{"compound": "CrN (100) grown on SiC₂N₄ (100)", "method": "r2SCAN+rVV10", "shortest interatomic distance across the interface [Å]": 1.71, "interfacial dipole [eV]": -1.96}
{"compound": "NiS (11-20) grown on CrN (100)", "method": "r2SCAN+rVV10", "shortest interatomic distance across the interface [Å]": 1.93, "interfacial dipole [eV]": 1.50}
{"compound": "Ga (100) grown on KCl (100)", "method": "r2SCAN+rVV10", "shortest interatomic distance across the interface [Å]": 3.00, "interfacial dipole [eV]": 0.733}
{"compound": "Bi₄Ge₃O₁₂ (100) grown on Zr₃GeO₈ (001)", "method": "r2SCAN+rVV10", "shortest interatomic distance across the interface [Å]": 1.77}
{"compound": "ScGe (010) grown on CaO₂H₂ (0001)", "method": "r2SCAN+rVV10", "shortest interatomic distance across the interface [Å]": 2.21, "interfacial dipole [eV]": 2.55}
{"compound": "Cr₃C₂ (100) grown on SrSnO₃ (010)", "method": "r2SCAN+rVV10", "shortest interatomic distance across the interface [Å]": 1.85, "interfacial dipole [eV]": 0.921}
{"compound": "CsICl₂ (11-20) grown on CaAgAs (10-10)", "method": "r2SCAN+rVV10", "shortest interatomic distance across the interface [Å]": 2.53}
{"compound": "FeNi (001) grown on Ba₂HfS₄ (001)", "method": "r2SCAN+rVV10", "shortest interatomic distance across the interface [Å]": 2.33, "interfacial dipole [eV]": 2.11}
{"compound": "PrMg₂ (110) grown on La₂Zr₂O₇ (110)", "method": "r2SCAN+rVV10", "shortest interatomic distance across the interface [Å]": 1.98, "interfacial dipole [eV]": 1.35}
{"compound": "Cu₃Au (100) grown on SrCuAs (10-10)", "method": "r2SCAN+rVV10", "shortest interatomic distance across the interface [Å]": 2.33, "interfacial dipole [eV]": 0.94}
{"compound": "Si (111) grown on InF₃ (0001)", "method": "r2SCAN+rVV10", "shortest interatomic distance across the interface [Å]": 1.61}
{"compound": "Cu (100) grown on MgTe (11-20), lattice match 2", "method": "r2SCAN+rVV10", "shortest interatomic distance across the interface [Å]": 2.58, "interfacial dipole [eV]": 0.281}
{"compound": "Pm-3m TiRu(111) on P4/nmm WO3(001)", "method": "r2SCAN+rVV10", "shortest interatomic distance across the interface [Å]": 1.99, "interfacial dipole [eV]": -2.62}
{"compound": "LaNi₂ (110) grown on La₂Hf₂O₇ (110)", "method": "r2SCAN+rVV10", "shortest interatomic distance across the interface [Å]": 1.89, "interfacial dipole [eV]": 0.51}
{"compound": "NbP (001) grown on AgInSe₂ (110)", "method": "r2SCAN+rVV10", "shortest interatomic distance across the interface [Å]": 2.60}
{"compound": "Ag (111) grown on MgCN₂ (01-12)", "method": "r2SCAN+rVV10", "shortest interatomic distance across the interface [Å]": 2.56, "interfacial dipole [eV]": 0.826}